Calculated properties

- silicon carbide (SiC) in P63mc, V_Si-mediated Bi_Si diffusion, 4H, charge state -2, unpaired electrons: 1: r²SCAN energy barrier for migration within the (0 0 1) plane 3.15 eV, maximum saddle-point energy of jumps in which the solute moves 1.51 eV, upper-bound estimate of the three-dimensional migration energy barrier 4.21 eV